Simulation summary

formula	symmetry	method	result
GaAlBeO4	P2_1/m, monoclinic	GGA-PBE	volume of the unit cell 155.5 Å³; number of formula units Z 2
MnCo2Ni2	C2/m	MACE-MPA-0 (machine-learned potential)	conventional cell volume (10 atoms) 113.2 Å³
NiBa3O4	R-3c, rhombohedral	HSE	unit cell volume (hexagonal axes, Z = 6) 884.8 Å³
In4Ag	I4/mmm, tetragonal	WC	cell volume 236.0 Å³; number of formula units Z 2
Zr9O2N4	P-3c1, trigonal	r²SCAN	volume of the unit cell (30 atoms) 433.2 Å³; volume per atom 14.44 Å³
GeBi2Se4	R-3m	rVV10	unit cell volume (hexagonal axes, Z = 3) 592.0 Å³
MnSeO4	Pnma, orthorhombic	PBE+U	unit cell volume (Z = 4) 342.0 Å³
ScBiO3	Pnma, orthorhombic	r²SCAN	cell volume (80 atoms) 1102 Å³; volume per atom 13.77 Å³